SnGe9 (I-4m2) | r²SCAN | cell volume (20 atoms) 479.9 Å³ | volume per atom 24.00 Å³
Cu3Zn2S4 (Pm) | r²SCAN | cell volume 318.2 Å³ | number of atoms in the cell 18 | volume per atom 17.68 Å³
K2 Mg1 P2 Rb2 (#166) | r2SCAN+rVV10 | cell volume (hexagonal axes) 802.2 Å³ | number of formula units Z 3
CsInBr2 (R-3m) | CHGNet 0.3.0 (machine-learned potential) | cell volume (hexagonal axes) 524.2 Å³ | number of atoms in the cell 12 | volume per atom 43.68 Å³
Br1 S1 Sc1 (#12) | BEEF-vdW | cell volume 370.2 Å³ | number of atoms in the cell 12 | volume per atom 30.85 Å³
Ag3 Bi4 Y3 (#220) | r2SCAN+rVV10 | cell volume 1025 Å³ | number of formula units Z 4
Ca2MgNi4Al3 (P-4m2) | PBEsol | cell volume 170.0 Å³ | number of formula units Z 1
Al1 O8 Ta2 Y1 (#3) | MACE-MPA-0 (machine-learned potential) | cell volume (12 atoms) 142.4 Å³ | volume per atom 11.87 Å³
CsB(OH)4·2H2O (C2) | r²SCAN | cell volume 308.5 Å³ | number of formula units Z 2
Pb5 S3 Te2 (#139) | LDA | cell volume 563.6 Å³ | number of formula units Z 2 | volume per atom 28.18 Å³
Cd3 Mg2 S4 Te1 (#119) | r2SCAN+rVV10 | cell volume 512.6 Å³ | number of atoms in the cell 20
As1 Ga1 O8 P2 (#5) | r²SCAN | cell volume (Z = 2) 286.1 Å³ | volume per atom 11.92 Å³
C2 Hf1 Zr1 (#123) | r²SCAN | cell volume 51.12 Å³ | number of formula units Z 1 | volume per atom 12.78 Å³
V7W2Mo2 (C2/m) | PET-OMAD-S (machine-learned potential) | cell volume (Z = 2) 304.8 Å³
ordered K0.25Li0.75Br (#31) | r²SCAN | cell volume 469.8 Å³ | number of atoms in the cell 16 | volume per atom 29.36 Å³
Ge5 Si3 (#215) | PBE | cell volume 178.8 Å³ | number of formula units Z 1